Calculated properties

[PBE+D3] orthorhombic LaAu (space group Pnma): unit cell volume = 214.2 Å³, number of atoms in the cell = 8, volume per atom = 26.77 Å³